- BaPt (space group No. 194): r²SCAN+rVV10 unit cell volume (Z = 2) 119.5 Å³
- B2 ruthenium monoaluminide (space group No. 221): PET-OMat-S (machine-learned potential) cell volume V (Z = 1) 27.14 Å³